Within r2SCAN with HSE06 band edges, Ir vacancy in IrSiS (P21/c) is found to have a trap level E_t − E_v (+1/0) of 0.79 eV, a donor ionization energy (+1/0) of 1.02 eV, an acceptor ionization energy (0/-1) of 1.13 eV and a trap depth E_c − E_t (0/-1) of 0.68 eV.

Ga3In/amorphous ZrO2 was studied in r²SCAN (remark: a learned potential made the glass), where its separated-electrode WF equals 4.161 eV and its rigid work of separation equals 0.729 J/m^2.

Within r²SCAN, FeBeGe (I4mm, #107) (temperature: 300) is found to have a largest principal value of the r2SCAN BTE lattice thermal conductivity tensor at 300 K of 18.21 W m-1 K-1, a direction-averaged phonon thermal conductivity of the isotopically pure crystal at 300 K from the Boltzmann transport equation with r2SCAN of 18.41 W m-1 K-1, a four-phonon scattering rate of heat-carrying phonons normalized to their total rate at 300 K (Boltzmann equation, r2SCAN functional) of 3.9 %, a r2SCAN BTE mean free path Λ_50 at 50% thermal conductivity accumulation at 300 K of 48.1 nm, a κ_L along a at 300 K (BTE, r2SCAN) of 18.21 W m-1 K-1 and a r2SCAN lattice thermal conductivity κ_L in the b direction at 300 K from the phonon Boltzmann equation of 18.21 W m-1 K-1.

Rb(H2S)(SH) (P-1) was studied in r2SCAN+rVV10, where its electron DOS mass m_de equals 0.38 mₑ, its effective density of states for electrons at T = 300 K equals 5.9e+18 cm^-3, its energy separation to the next conduction band equals 0.56 eV, its m_h* equals 4.3 mₑ, its hole DOS effective mass equals 8.7 mₑ and its valence band effective density of states N_v at 300 K equals 6.4e+20 cm^-3.

The Te(Si)-V(Si) complex in diamond cubic Si was studied in HSE06, where its total magnetic moment in charge state +1 equals 1 μB, its total magnetic moment in charge state -1 equals 1 μB and its total magnetic moment in charge state -2 equals 0 μB.

Within r²SCAN, YTiIrO6 (C2/c) is found to have a calculated E_g (direct) of 0.51 eV and a calculated SOC-corrected band gap of 0.36 eV.

Ca3C3Se (P1, #1) (at 600 K) was studied in r²SCAN, where its median mean free path of heat-carrying phonons equals 6.7 nm, its median group velocity of heat-carrying phonons equals 3.7 km/s and its median heat-carrier lifetime equals 1.7 ps.

Within r²SCAN, Ag3CuF8 (R-3m, #166) is found to have a bulk modulus K of 99 GPa.